Computed values

## Rb₃YF₆ (P2₁/c)
r²SCAN0, of the electrons alone, at long wavelengths results
birefringence magnitude: 0.005
index of refraction (n): 1.386

## HfTa2Zr3GaBi2 (Amm2)
AM05 results
formation enthalpy: -0.26 eV atom⁻¹

## δ-BiB₃O₆, Bi interstitial (Biᵢ), in the growth that favours it most
r²SCAN with HSE06 band edges results
ΔE_f(q = +5) with the Fermi energy at the VBM: -2.27 eV
ΔE_f(q = +3) with the Fermi energy at the VBM: -0.74 eV
ΔE_f(q = +2) with the Fermi energy at the VBM: 2.69 eV
ΔE_f(q = +1) with the Fermi energy at the VBM: 5.49 eV
ΔE_f(q = 0) with the Fermi energy at the VBM: 9.98 eV
ΔE_f(q = -1) with the Fermi energy at the VBM: 15.17 eV

## Ti3BiN (Cmcm)
r2SCAN meta-GGA results
C44: 59.6 GPa
C55: 67.3 GPa
C66: 64.2 GPa

## Y₃MgRh₄ (R3̄m)
r2SCAN meta-GGA results
temperature coefficient of resistance (TCR) at 300 K: 0.35 % per K
electrical resistivity at 77 K: 1.1 μΩ·cm
8 nm wire resistivity at 300 K along the best of three axes: 27 μΩ·cm
electronic mean free path λ at T = 300 K weighted by contribution to the current: 27 nm
τ_Drude (300 K): 33 fs
electronic contribution to the thermal conductivity at 300 K (Wiedemann–Franz law): 120 W m-1 K-1

## Pbcn W2C(101) on F-43m TbNiSb(110)
r²SCAN+rVV10 results
remark: this method failed a lab check: work of separation
work of separation W_sep: 3.08 J/m2

## LuMoO4Br (P-1), +1.6% uniaxial strain along [001]
r2SCAN meta-GGA results
volume per atom: 17.3 Å3/atom

## Sc8Ge3Te4Se (R-3m)
r2SCAN meta-GGA results
ratio of absorption cross-section to particle volume for a small sphere suspended in water at wavelengths of 400 to 700 nm: 15 μm²/μm³
ratio of absorption cross-section to particle volume for a small sphere suspended in water at wavelengths of 700 to 1350 nm: 5.1 μm²/μm³

## ThAl₃ (P6₃/mmc)
r2SCAN meta-GGA results
⟨V_Bader⟩(Th): 25.6 Å^3
⟨V_Bader⟩(Al): 19.8 Å^3

## BaCo₄InO₇ (P1)
r²SCAN+U results
barium phonon band centre: 80 cm⁻¹
cobalt phonon band centre: 217 cm⁻¹
indium phonon band centre: 168 cm⁻¹
oxygen phonon band centre: 401 cm⁻¹

## PdAuSn4 (P4/mmm)
DFT (PBEsol) results
DOS near E_F (about ±0.2 eV): 0.449 states/eV per atom
ħω_p (directional average): 6.551 eV
ab-plane unscreened plasma frequency: 6.428 eV
ħω_p,c: 6.791 eV
⟨ρλ⟩ (orientational average): 11.46 10⁻¹⁶ Ω m²
basal-plane ρλ: 11.79 10⁻¹⁶ Ω m²

## ordered Ga₀.₅Al₀.₅P (R3m), at 300 K
r2SCAN meta-GGA results
median MFP of heat-carrying phonons: 380 nm
median group velocity of heat-carrying phonons: 3.6 km/s
median τ of heat-carrying phonons: 97 ps